Calculated properties

PbCrS$_{2}$ (#166) was studied in HSE12s, where its net magnetic moment μ equals 0.74 μB per atom.
La3Pt4 (R-3) was studied in DFT (r2SCAN), where its net magnetic moment μ equals 0.00 μB per atom.
Within DFT (r2SCAN), Ni9ZnGa2 (P4/mmm) is found to have a net magnetic moment μ of 0.28 μB per atom.
Within rev-vdW-DF2, Ag$_{3}$V (#221) is found to have a net magnetic moment μ of 0.88 μB per atom.
wolframite-type nickel molybdate (-2.4% [100] uniaxial strain) was studied in r²SCAN+rVV10 (remark: not the ground state), where its net magnetic moment μ equals 0.33 μB per atom.
Within DFT (r2SCAN), IrNi$_{3}$Ti$_{4}$ (#166) is found to have a net magnetic moment μ of 0.00 μB per atom.
Within DFT (r2SCAN), TiPuAgS$_{4}$ (#74) is found to have a net magnetic moment μ of 0.71 μB per atom.
TiPuBr$_{6}$ (#12) was studied in r²SCAN+U+rVV10, where its net magnetic moment μ equals 0.75 μB per atom.
InFeMgO$_{4}$ (#74) was studied in r²SCAN+U, where its net magnetic moment μ equals 0.00 μB per atom.
Within r²SCAN+U+rVV10, MnCoBr$_{4}$ (#12) is found to have a net magnetic moment μ of 0.00 μB per atom.
AlCoIrMn (#216) was studied in hybrid DFT (HSE06), where its net magnetic moment μ equals 1.26 μB per atom.
PdCo$_{3}$ (#194) was studied in DFT (r2SCAN), where its net magnetic moment μ equals 1.50 μB per atom.
Be$_{2}$Mg (#191) was studied in DFT (r2SCAN), where its net magnetic moment μ equals 0.00 μB per atom.
Within r²SCAN+rVV10, EuBr$_{2}$ (europium dibromide) (#164) is found to have a net magnetic moment μ of 2.33 μB per atom.
Within DFT (r2SCAN), CaSr$_{2}$O$_{3}$ (#70) is found to have a net magnetic moment μ of 0.00 μB per atom.
ZnNH$_{2}$F (#25) was studied in DFT (r2SCAN), where its net magnetic moment μ equals 0.00 μB per atom.
Within DFT (r2SCAN), GaAl3P4 (P-43m) is found to have a net magnetic moment μ of 0.00 μB per atom.
Within r²SCAN+rVV10, MnSr$_{2}$BaS$_{4}$ (#63) is found to have a net magnetic moment μ of 0.00 μB per atom.
Within DFT (PBEsol), NiPtCo$_{5}$Fe$_{7}$ (#99) (pressurized to 5 GPa) is found to have a net magnetic moment μ of 2.01 μB per atom.
AuTiZr$_{2}$N (#123) (at the lattice parameters of Zr$_{2}$VAuN) was studied in WC, where its net magnetic moment μ equals 0.12 μB per atom.
Within HISS, V$_{2}$Sc$_{2}$O$_{7}$ (#12) is found to have a net magnetic moment μ of 0.18 μB per atom.
NpAg$_{2}$Tl$_{2}$Se$_{4}$ (#12) was studied in r²SCAN+rVV10, where its net magnetic moment μ equals 0.00 μB per atom.
Within DFT (r2SCAN), ZnSc$_{4}$C$_{2}$Sb (#187) is found to have a net magnetic moment μ of 0.14 μB per atom.
Zn$_{4}$TeSe$_{2}$S (#121) was studied in hybrid DFT (HSE06), where its net magnetic moment μ equals 0.00 μB per atom.
Within SCAN, Ti$_{2}$Ta$_{3}$CN$_{4}$ (#187) is found to have a net magnetic moment μ of 0.13 μB per atom.
Within DFT (r2SCAN), SnAlV$_{6}$ (#200) is found to have a net magnetic moment μ of 0.00 μB per atom.
Rb2PaNpSe4 (P2/m) was studied in r²SCAN+rVV10, where its net magnetic moment μ equals 0.00 μB per atom.
Within DFT (r2SCAN), Pr6IrO12 (praseodymium iridium oxide) (R-3, #148) (remark: 4f moments left out; the magnetic order is undecided) is found to have a net magnetic moment μ of 0.16 μB per atom.
GaAg$_{4}$Pt$_{2}$ (#139) was studied in DFT (r2SCAN), where its net magnetic moment μ equals 0.00 μB per atom.
Zn$_{20}$Fe$_{2}$Zr (#227) was studied in DFT (r2SCAN), where its net magnetic moment μ equals 0.13 μB per atom.
Within DFT (r2SCAN), Rb3AuGe4 (Pmmn) is found to have a net magnetic moment μ of 0.00 μB per atom.
CoPtSi (#216) (at the lattice parameters of PtPdSi) was studied in HSEsol, where its net magnetic moment μ equals 0.44 μB per atom.